First-principles data

According to PET-OMAD-S (machine-learned potential), NbZrCN (P4/mmm) has a unit cell volume (Z = 1) of 45.76 Å³. At the hybrid DFT (HSE06) level, Cs2NaCdF6 (Fm-3m) shows a unit cell volume (Z = 4) of 733.3 Å³. According to DFT (r2SCAN), Ni$_2$HfSi$_3$ (I4/mmm) has a unit cell volume of 330.0 Å³ and a number of formula units Z of 4. At the DFT (r2SCAN) level, TaMg$_2$N$_3$ (C2/c) shows a volume of the conventional unit cell (Z = 4) of 293.9 Å³ and a volume per atom of 12.25 Å³. At the GFN1-xTB (tight binding) level, MoTi$_3$CN$_3$ (Amm2) shows a volume of the unit cell (16 atoms) of 149.6 Å³. At the PET-OMat-S (machine-learned potential) level, Ni8Al3C (P422) shows a unit-cell volume of 136.4 Å³ and a number of atoms in the cell of 12. At the DFT (r2SCAN) level, CuMgP (P4/nmm) shows a unit-cell volume of 89.77 Å³ and a number of formula units Z of 2. At the DFT-PBEsol level, Fe5CoPd3Pt (Pmm2) shows a unit cell volume (10 atoms) of 128.2 Å³. At the r2SCAN+rVV10 level, NiFeAl2S5 (Cm) shows a cell volume (Z = 16) of 2442 Å³ and a volume per atom of 16.96 Å³. According to r2SCAN+rVV10, V$_3$Ti$_2$P$_5$ (Pmma) has a unit cell volume (Z = 4) of 586.8 Å³. According to PET-OMat-S (machine-learned potential), orthorhombic PtSi (Pnma) has a volume of the conventional unit cell (8 atoms) of 122.5 Å³. According to r2SCAN+D3(BJ), InY4Zn2Al (R-3m) has a unit cell volume (hexagonal axes, 24 atoms) of 563.6 Å³.